First-principles data

At the r2SCAN-L level, UPd5Al2 (#139) shows a calculated Eg of 0.00 eV.
At the LDA level, ζ′-Au5Sn shows a softest optical mode frequency at q = 0 (negative if unstable) of 51.68 1/cm.
According to r2SCAN, FrVN2 (#227) has a V–N nearest-neighbor distance of 1.81 Å and a Fr–N nearest-neighbor distance of 3.47 Å.
At the r2SCAN level, a-Si0.95Al0.05O1.05N0.617 (remark: a learned potential made the glass) shows a formation energy of -2.112 eV atom⁻¹.
According to HSE06, the (10-10) face of Zr2V3Pt (#194) (13.2 Å thick layer) has a calculated Eg of 0.00 eV.
According to r2SCAN, Ni3Co3Se8 (#166) has a resistivity × MFP, worst axis of 21.8 ×10⁻¹⁶ Ω m².
At the r2SCAN+rVV10 level, C12H10Br6CuN2O2 (P21/c) shows an energy above the convex hull of 296 meV per atom, a cohesive energy per atom of 4.50 eV atom⁻¹ and a calculated density of 2.70 g/cm^3.
At the r2SCAN+rVV10 level, Cs3Sc2PuTe6 (#12) shows a principal EFG component Vzz at the Sc site of -0.093 ×10²¹ V/m², a (Vxx − Vyy)/Vzz at the Sc site of 0.96, a Sc quadrupolar coupling constant CQ (absolute value) of 0.497 MHz and a maximum scandium nuclear quadrupole resonance (NQR) frequency of 0.096 MHz.